Calculated properties

1. pyrochlore cadmium pyrotantalate: DFT-r2SCAN bulk modulus 174 GPa
2. BeCaHP in No. 156: DFT-r2SCAN bulk modulus 74 GPa
3. CuHf₂LaP₄ in No. 63: DFT-r2SCAN bulk modulus 110 GPa
4. NSnTi₅ in No. 71: DFT-r2SCAN bulk modulus 138 GPa
5. CsPt₂Te₃ in No. 166: r2SCAN+rVV10 bulk modulus 27 GPa
6. La₂OPt₂Sc₂ in No. 139: DFT-r2SCAN bulk modulus 101 GPa
7. Ba2SrBiN in P4/mmm: r2SCAN+rVV10 bulk modulus 43 GPa
8. B₂Nb₂Ti in No. 127: MACE-MPA-0 (machine-learned potential) bulk modulus 253 GPa
9. AuRhTiZn in No. 99: DFT-r2SCAN bulk modulus 160 GPa
10. CsRb2Cl3 in P-3m1: DFT-PBEsol bulk modulus 16 GPa
11. Ga₂MgNi₂Y in No. 164: DFT-r2SCAN bulk modulus 100 GPa
12. Sc2WRu5Si2 in P4/mbm: DFT-r2SCAN bulk modulus 228 GPa
13. Mg₃SSe₂ in No. 9: DFT-r2SCAN bulk modulus 53 GPa
14. InPY₂ in No. 166: SevenNet-l3i5 (machine-learned potential) bulk modulus 66 GPa
15. B₂MnO₆Zr in No. 148: r2SCAN+U bulk modulus 147 GPa
16. Cu2MgSiS4 in Pc: PET-OMat-S (machine-learned potential) bulk modulus 73 GPa
17. AsMg₂N₃ in No. 36: DFT-r2SCAN bulk modulus 141 GPa
18. AuCuTe₄W in No. 11: DFT-r2SCAN bulk modulus 18 GPa
19. F₆LiNRb₂ in No. 225: DFT (LDA) bulk modulus 63 GPa
20. Ni₃Rb₂S₄ in No. 69: DFT-r2SCAN bulk modulus 29 GPa
21. Se₂TlYb in No. 166: r2SCAN+rVV10 bulk modulus 44 GPa
22. C₃H₉Cl₃MnN₂O₂ in No. 29: r2SCAN+U+rVV10 bulk modulus 20 GPa
23. Al₄PtRuY₂ in No. 38: DFT-r2SCAN bulk modulus 96 GPa
24. B₂GeMn₅ in No. 140: DFT-r2SCAN bulk modulus 126 GPa